DFT results

At the DFT-r2SCAN level, hexagonal LaNi3Si2 in P6_3/mmc, no. 194 shows an electronic DOS at the Fermi energy of 0.60 per eV per atom.

At the DFT-r2SCAN level, orthorhombic S8TaV2W in Pmm2, no. 25 shows a computed band-gap energy of 0.0 eV.

At the r2SCAN+rVV10 level, the Mössbauer signal from 193Ir nuclei in tetragonal CaIrSn in P4/nmm, no. 129 shows an Ir isomer shift relative to Ir metal of -0.59 mm/s.

According to DFT-r2SCAN, tetragonal CaIrP2Ru in I-4m2, no. 119 has an electronic DOS at the Fermi energy of 0.28 per eV per atom.

At the DFT-r2SCAN level, hexagonal PTaV in P-62m, no. 189 shows a shortest V–P bond length of 2.35 Å and a shortest Ta–P bond length of 2.59 Å.

At the r2SCAN+rVV10 level, monoclinic NpRb3Se6U2 in C2/m, no. 12 shows an average Rb Bader charge of 0.79 e, an average U Bader charge of 1.84 e, an average Np Bader charge of 1.78 e and an average Se Bader charge of -1.30 e.

At the DFT-HSE06 level, rhombohedral S2Sc2Y in R-3m, no. 166 shows a largest unsigned sphere-projected magnetic moment among scandium sites of 0.15 Bohr magnetons.

At the DFT-r2SCAN level, orthorhombic HfNiS5Sr2 in Cmc2_1, no. 36 shows an a-axis hole effective mass of 0.31 m₀, a hole effective mass along c of 1.7 m₀ and a m_h* along b of 2.9 m₀.

At the r2SCAN+U level, the (100) facet of jacobsite (Fe2MnO4) (terminated by half a plane of Mn, with 2 O beneath) shows an outward relaxation of surface Mn atoms relative to the slab center of -0.71 Å.

At the DFT-r2SCAN level, zircon DyO4V shows a highest lattice vibrational frequency of 974 cm-1, a highest LO phonon frequency at Γ of 970 cm-1, a ⟨ω_ph⟩ of 386 cm-1, a Debye temperature Θ_D based on the mean phonon frequency ⟨ω⟩ of 740 K, a largest frequency gap in the phonon band structure of 266 cm-1 and a zero-point energy of 71.7 meV per atom.

According to r2SCAN+rVV10, Tl2Au2P2Se6 in C2/m has a hull distance of 0.0 meV per atom, an atomisation energy per atom of 3.22 eV atom⁻¹, a crystallographic density D_x of 7.11 g cm⁻³ and a formation energy E_f calculated with spin–orbit coupling (SOC) of -0.214 eV atom⁻¹.

According to DFT-r2SCAN, NiAs-type CuSn in P6_3/mmc, no. 194 has an energy width ΔE of the hyperbolic window of 0.00 eV and an average interband ε₂ between 800 and 2500 nm of 39.

At the DFT-r2SCAN level, orthorhombic CaIn3Pd in Pnma, no. 62 shows a shortest Pd–In bond length of 2.68 Å and a shortest Ca–Pd bond length of 3.24 Å.

At the r2SCAN+rVV10 shifted to the HSE06 gap level, monoclinic HgLiNaSe2 in C2/m, no. 12 shows a refractive index (589 nm, 22° from c) of 2.23, a b-axis refractive index at 589 nm of 3.08 and a 589 nm refractive index along an indicatrix axis inclined at 30° to a of 3.16.

At the HSE06+D3(BJ) level, monoclinic C5H5BO4 in P2_1/c, no. 14 ((001) in-plane biaxial strain of +2.4%, no out-of-plane cell relaxation) shows a computed smallest valence-to-conduction band gap at the same k-point of 3.786 eV and a m_h* (harmonic average over directions) of 2.859 m₀.

According to r2SCAN shifted to the HSE06 gap, Ra3Si6O9N4 in P3 has a direct absorption onset at α = 1 μm⁻¹ of 6.73 eV, a computed absorption threshold measured from the band-gap energy of 1.06 eV, a direct absorption onset at α = 10 μm⁻¹ of 7.39 eV, an absorption coefficient at 589 nm from direct transitions of 0.00 per μm and a limiting efficiency of a 0.5-micrometre-thick solar cell based on the direct absorption spectrum of 0.0 %.